Computed values

formula & symmetry & case & theory & remark & result \\
\hline
KAg2ReBr8 & P-1 & - & r2SCAN+rVV10 shifted to the HSE06 gap & - & refractive index n (λ → ∞) 3.85; ε∞ 14.8; optical constant n at 589 nm 1.89; birefringence in the long-wavelength limit 3.014; birefringence Δn at 589 nm 1.592; direct absorption edge (α = 1 μm⁻¹) 0.54 eV \\
Cs2SiCl5F & I4mm & - & HSE06 & - & calculated Eg 5.07 eV \\
La8CoSn2 intermetallic & C2/m & - & r2SCAN & - & DOS at EF 0.80 per eV per atom \\
lanthanum copper oxide (LaCu2O4) & C2/c & at a temperature of 600 K & r2SCAN & - & percentage ratio of third-order to harmonic forces under classical thermal sampling 24; 4ph percentage of the scattering rate of heat-carrying modes 6; percentage of κ_lat carried by phonon coherences 8 \\
tetragonal spinel cobalt manganite & - & at a temperature of 600 K & r2SCAN+U & - & lattice thermal conductivity κL 9.0 W/m-K; κL (isotopically pure) 9.0 W/m-K; lattice thermal conductivity at a crystallite size of 100 nm 6.1 W/m-K; lattice heat diffusivity 2.6 mm²/s; CV/V 3.53 MJ/(m³ K); specific-heat-weighted anharmonic phonon linewidth in percent of frequency 2.9 \\
InSbTe3 & R3m & under +3% shear between [1-100] and [0001] & HSE06+D3(BJ) & - & calculated smallest direct gap 0.880 eV \\
CdAl4Sb4S & R3m & F on S's site, in the growth that favours it most & r2SCAN+rVV10 with HSE06 band edges & - & formation energy at the VBM for charge state +1 1.16 eV; formation energy at the VBM for charge state 0 2.31 eV; formation energy at the VBM for charge state -1 2.74 eV; formation energy at the VBM for charge state -2 4.26 eV; formation energy at the VBM for charge state -3 6.01 eV \\
Be2Sn2As3P & C2 & - & r2SCAN with spin–orbit coupling & The undoped crystal's own electrons and holes change the coefficient by 10 μV/K or more up to 10¹⁸ per cm³ at 900 K, and the second set's often at heavier doping and lower temperature too. Those values hang on the gap, and on giving electrons and holes the same relaxation time. r2SCAN usually makes a gap too narrow. HSE06 gives these bands a gap of 1.26 eV & undoped Seebeck coefficient α at 600 K (scattering rate ∝ DOS) 232 μV K⁻¹; undoped Seebeck coefficient α at 900 K (scattering rate ∝ DOS) 120 μV K⁻¹ \\
calcium lanthanum tantalum nitride (Ca2LaTaN4) & Pmn21 & at a temperature of 300 K & r2SCAN & - & phonon frequency below which 50% of the heat is carried for a grain size of 100 nm 65 cm^-1; phonon frequency below which 90% of the heat is carried for a grain size of 100 nm 199 cm^-1 \\
TbCrO3 & Pnma & - & r2SCAN+U & - & total moment (4f moments not included) 0.00 μB per formula unit \\
hafnium triselenide & P21/m & - & HSE06+D3(BJ) & - & atomic volume 22.3 A^3/atom \\
LiMgIr4Sn4 intermetallic & Pmm2 & biaxially strained by -1.5% in the (001) plane & PBEsol & - & mean density of states in a window of roughly ±0.2 eV centred on EF 0.395 states/eV per atom; avg. in-plane stress (+ = tension) -2.442 GPa \\
ScRhPtAu intermetallic & Pmmm & - & r2SCAN & - & DOS at EF 0.75 per eV per atom \\
hafnium thallium carbide (Hf2TlC) & P63/mmc & - & r2SCAN with spin–orbit coupling & The undoped crystal's own electrons and holes change the coefficient by 10 μV/K or more up to 10²¹ per cm³ at 300 K, up to 10²¹ at 600 K and up to 10²¹ at 900 K, and the second set's often at heavier doping and lower temperature too. Those values hang on the overlap, and on giving electrons and holes the same relaxation time. r2SCAN can close a real gap. HSE06 gives these bands no gap & undoped electrical conductivity over relaxation time along the a axis at 300 K 470 ×10¹⁸ per Ω m s; undoped electrical conductivity over relaxation time along the a axis at 600 K 470 ×10¹⁸ per Ω m s; undoped electrical conductivity over relaxation time along the a axis at 900 K 480 ×10¹⁸ per Ω m s; σc/τ (undoped, 300 K) 54 ×10¹⁸ per Ω m s; σc/τ (undoped, 600 K) 56 ×10¹⁸ per Ω m s; σc/τ (undoped, 900 K) 58 ×10¹⁸ per Ω m s \\
CaYMg2Au4 intermetallic & P4/mmm & - & r2SCAN & metallic, and in good metals electrons carry most of the heat & bulk-to-shear modulus ratio 5.01; longitudinal wave velocity 3.15 km/s; transverse sound velocity 1.25 km/s; Debye-averaged speed of sound 1.42 km/s; Debye temp. 154 K; κL,min 0.42 W/m-K \\
Ti3NbMo5 & Imm2 & - & PET-MAD-S 1.6 (machine-learned potential) & - & K0 150 GPa \\